DFT results

DFT (r2SCAN) run on Na2Si2O5 in No. 57 finished: area-averaged γ of the equilibrium crystal shape (ECS) = 0.45 J m⁻², relative area of the most exposed facet family in the Wulff construction = 42 %, Wulff shape flatness = 1.05, elongation of the Wulff shape = 3.64, sphericity of the equilibrium crystal shape = 0.71, ΔEf (5 nm particle) = -2.647 eV atom⁻¹
hybrid DFT (HSE06) run on rubidium cesium potassium fluoride (RbCs2K2F5) in No. 12 finished: modulus of rigidity (Hill average) = 12.87 GPa, Hill-averaged Young's modulus = 32.94 GPa, highest Gamma-point phonon wavenumber of the calculated cell = 242.3 1/cm, energy relative to the composition-weighted average of RbK4F5 and RbCs4F5 in their C2/m forms = 16.60 meV/atom, VRH Poisson's ratio = 0.280, longitudinal acoustic velocity (polycrystalline average) = 3.369 km/s
hybrid DFT (HSE06) run on amorphous Si51Mg22Y16Sc11 oxide (remark: a learned potential made the glass) finished: theoretical energy gap including band tails = 5.689 eV
DFT (r2SCAN) run on Sc3Rh5Si2 in P4/mbm finished: ħω_p = 3.82 eV, root-mean-square Fermi velocity = 6.00 ×10⁵ m/s, ρ0λ product = 21.0 ×10⁻¹⁶ Ω m², lowest plasma frequency ωp = 0.98 eV, largest principal plasma frequency = 6.46 eV, ρ0λ along the best axis = 7.51 ×10⁻¹⁶ Ω m²
HSE06 with spin–orbit coupling run on bismuth magnesium vanadium oxide (BiMgVO5) in No. 14, free carriers (electrons) finished: (PF/τ)_max (300 K) = 10 ×10¹⁰ W/(m K² s), (PF/τ)_max (600 K) = 11 ×10¹⁰ W/(m K² s), (PF/τ)_max (900 K) = 11 ×10¹⁰ W/(m K² s)
DFT (r2SCAN) run on Hf3Ni12Ga intermetallic in No. 123 finished: Bader partial charge averaged over Hf sites = 1.59 e, Bader partial charge averaged over Ni sites = -0.44 e, Bader partial charge averaged over Ga sites = 0.44 e
r²SCAN+rVV10 run on a-As26Ge31S23Se20 (remark: a learned potential made the glass) finished: gravimetric density = 4.099 g/cm^3, modulus of elasticity in tension = 27.990 GPa, average number of nearest neighbors per atom = 2.863, bond length (mean) = 2.385 angstrom, energy of formation from the elements = -0.105 eV atom⁻¹
r²SCAN+U run on copper manganese chromium oxide (CuMnCr2O6) in No. 1 finished: EFG tensor eigenvalue Vzz for Cu = 24.2 ×10²¹ V/m², asymmetry parameter η of the Cu EFG tensor = 0.18, modulus of the copper nuclear quadrupole coupling e²Qq/h = 129 MHz, highest ν_NQR(Cu) = 64.8 MHz, EFG tensor eigenvalue Vzz for Mn = 2.46 ×10²¹ V/m², asymmetry parameter η of the Mn EFG tensor = 0.37
hybrid DFT (HSE06) run on Cs2TeO4 in No. 121 finished: theoretical band gap Eg = 4.88 eV
PBEsol+SOC run on gadolinium iridium silicide (GdIrSi3) in No. 107 finished: DOS within ~0.2 eV of EF = 0.318 states/eV per atom, maximum local spin moment = 6.688 μ_B, largest single-atom μ_orb (magnitude) = 0.093 μ_B
DFT (r2SCAN) run on amorphous HfO2 with a Co3Mo metal gate (remark: a learned potential made the glass; this method failed a lab check: effective work function on HfO₂) finished: effective workfunction Φ_eff = 4.182 eV
DFT (r2SCAN) run on LaRhAsF in P4/nmm finished: EFG tensor eigenvalue Vzz for La = -3.38 ×10²¹ V/m², asymmetry parameter η of the La EFG tensor = 0.00, modulus of the lanthanum nuclear quadrupole coupling e²Qq/h = 16.9 MHz, highest ν_NQR(La) = 3.61 MHz, EFG tensor eigenvalue Vzz for Rh = -1.56 ×10²¹ V/m², asymmetry parameter η of the Rh EFG tensor = 0.00
r²SCAN shifted to the HSE06 gap run on CsSi in I41/acd finished: n∞ = 2.64, electronic dielectric constant = 6.99, refractive index at a wavelength of 589 nm = 3.31, long-wavelength birefringence = 0.035, birefringence at 589 nm = 0.235, lowest photon energy with direct absorption coefficient α_dir ≥ 1 μm⁻¹ = 1.86 eV
HISS run on AlPS4 in No. 12, V_S^{×} (1-fold site), 48-atom cell finished: theoretical largest energy gap near the Fermi level = 3.101 eV, theoretical E_gap (HOMO-LUMO) = 3.101 eV
DFT (r2SCAN) run on yttrium aluminum selenide (Y5Al2Se2) in No. 64 finished: resistivity–mean free path product along the worst axis = 49.0 ×10⁻¹⁶ Ω m², spin polarization of the current = 61 %
DFT (r2SCAN) run on CsTaTeO6 in No. 149 finished: volume = 18.3 Å³ per atom
DFT (r2SCAN) run on barium iridium oxide (Ba3Ir2O9) in No. 194 (remark: the magnetic order is undecided) finished: net magnetic moment μ = 0.00 μB per atom
DFT (r2SCAN) run on α-ThSi2 finished: EFG tensor eigenvalue Vzz for Th = 7.37 ×10²¹ V/m², asymmetry parameter η of the Th EFG tensor = 0.00, modulus of the thorium nuclear quadrupole coupling e²Qq/h = 554 MHz, highest ν_NQR(Th) = 166 MHz, EFG tensor eigenvalue Vzz for Si = -3.16 ×10²¹ V/m², asymmetry parameter η of the Si EFG tensor = 0.07
DFT (r2SCAN) run on magnesium vanadium sulfide (MgV4S8) in No. 216, at 300 K finished: frequency ω at which the normalized cumulative κL of 100 nm grains reaches 50% = 75 1/cm, frequency ω at which the normalized cumulative κL of 100 nm grains reaches 90% = 127 1/cm
r²SCAN+U and HSE06 run on nickel cobalt manganese fluoride (NiCoMnF6) in No. 102 finished: electronic dielectric constant = 2.39, ionic part of the relative permittivity = 3.54, refractive index (RI) = 1.55, double refraction = 0.026, reflectivity below the band gap = 0.046, electronic part of the polarisability (αel) = 8.15 Å³ per formula unit
hybrid DFT (HSE06) run on rubidium plutonium bromide (Rb3PuBr6) in No. 14 finished: theoretical band gap Eg = 3.61 eV
DFT (r2SCAN) run on Ga4As3P in P-43m finished: EFG tensor eigenvalue Vzz for Ga = -0.41 ×10²¹ V/m², asymmetry parameter η of the Ga EFG tensor = 0.00, modulus of the gallium nuclear quadrupole coupling e²Qq/h = 1.70 MHz, highest ν_NQR(Ga) = 0.849 MHz, EFG tensor eigenvalue Vzz for As = -1.20 ×10²¹ V/m², asymmetry parameter η of the As EFG tensor = 0.00
hybrid DFT (HSE06) run on Sn4Pb2S3Te3 in No. 156 (remark: doubtful: it includes the strain energy of another functional's geometry) finished: formation energy = -0.35 eV atom⁻¹
r²SCAN and r²SCAN+rVV10 run on magnesium zinc selenide (Mg3ZnSe4) in No. 215 (remark: signs depend on the cell's orientation) finished: electro-optic coefficient r41 = -0.63 pm/V
DFT (r2SCAN) run on Ga3Al2AsSb4 in No. 44, +0.75% uniaxial strain along [010] finished: volume = 27.9 Å³ per atom
hybrid DFT (HSE06) run on strontium oxide (SrO2) in No. 71, +1% uniaxial strain along [100] finished: unit-cell edge length a = 4.251 angstrom, cell parameter along the b axis = 4.426 angstrom, cell parameter along the c axis = 4.899 angstrom, volumetric mass density = 4.311 g/cm^3, average nearest-neighbor distance = 1.841 angstrom, shortest O–neighbor distance in the first coordination shell = 1.481 angstrom; vs experimental value: unstrained SrO2 (tetragonal, I4/mmm): density = 4.71 g/cm³ (X-ray density)
DFT (r2SCAN) run on CsKPoO3 in No. 164 finished: electron density-of-states effective mass = 2.2 mₑ, effective DOS Nc (T = 300 K) = 8.4e+19 cm⁻³, gap to the next-higher conduction band = 0.68 eV, mh = 4.5 mₑ, mdh* = 8.3 mₑ, effective DOS Nv (T = 300 K) = 6e+20 cm⁻³
DFT (r2SCAN) run on La4MgGa2 intermetallic in No. 166 finished: imaginary part of the interband dielectric function at 0.5 eV = 38, imaginary part of the interband dielectric function at 0.75 eV = 43, imaginary part of the interband dielectric function at 1 eV = 33, imaginary part of the interband dielectric function at 1.25 eV = 29, imaginary part of the interband dielectric function at 1.5 eV = 28, imaginary part of the interband dielectric function at 2 eV = 20
hybrid DFT (HSE06) run on scandium indium tungsten oxide (ScInWO6) in No. 163 finished: volume = 11.9 Å³ per atom
r²SCAN+rVV10 run on potassium mercury indium iodide (K2HgIn2I6) in No. 2 finished: E_above_hull = 48 meV/atom, atomization energy per atom = 2.42 eV atom⁻¹, volumetric mass density = 4.26 g/cm^3, SOC-corrected formation energy = -0.898 eV atom⁻¹
DFT (r2SCAN) run on K3SbS3 in R3m finished: softest optical mode frequency at q = 0 (negative if unstable) = 63.57 1/cm, average high-frequency dielectric constant = 3.700, polarization-averaged long-wavelength refractive index = 1.923, refractive index difference ne − no = -0.181
DFT (r2SCAN) run on Fe2Co2Pt3 intermetallic in No. 65 finished: formation energy = -0.22 eV atom⁻¹